KCoRhCl6 (C2)
functional: r²SCAN+U+rVV10
quadrupole coupling size (Co): 85.7 MHz
highest NQR line (Co): 18.4 MHz
field gradient Vzz (Rh): 1.02 ×10²¹ V/m²
field gradient's asymmetry (Rh): 0.16